Calculated properties

Experiment gives Ar (Fm-3m) a shear modulus of 1 GPa (solid, 76.8 K, Hill average of single-crystal elastic constants), a Young's modulus of 3.5 GPa (solid, 0 K), a C11 of 4.39 GPa (solid, single crystal, extrapolated to 0 K), a C12 of 1.37 GPa (solid, single crystal, 80 K) and a C44 of 2.25 GPa (fcc, 10 K). When fcc Ar is calculated with r2SCAN+D3(BJ), the VRH shear modulus G is 1.90 GPa, the E_Hill is 4.75 GPa, the elastic stiffness coefficient c11 is 4.65 GPa, the elastic stiffness coefficient c12 is 2.40 GPa and the elastic stiffness coefficient c44 is 2.70 GPa.

We ran r2SCAN with HSE06's shift on 75HfO2·16.9Y2O3·8.1Al2O3 glass (remark: a learned potential made the glass) and found that its calculated optical band gap (Tauc) is 5.558 eV and its refractive index at a wavelength of 633 nm is 2.014.

We ran HSE on CdZn2(PO4)2 (P-1) and found that its calculated electronic band gap is 4.75 eV.

When NaTaAs2 (I-42d) is calculated with r²SCAN (remark: without LO-TO splitting), the highest optical phonon frequency at Γ is 282 cm-1.